Simulation summary

P63/m Sr3GaN3(0001) on Fm-3m PbF2(111) | r2SCAN+rVV10 | work of separation 1.37 J/m^2 | shortest interatomic distance across the interface 2.43 Å | interface dipole -0.810 eV
P3121 GaPO4(0001) on P63mc BeO(11-20) | r2SCAN+rVV10 | work of separation 1.24 J/m^2 | shortest interatomic distance across the interface 1.61 Å | interface dipole 1.89 eV